* NaCaLaBr6 (P312): PBE volume of the conventional unit cell 312.8 Å³, number of atoms in the cell 9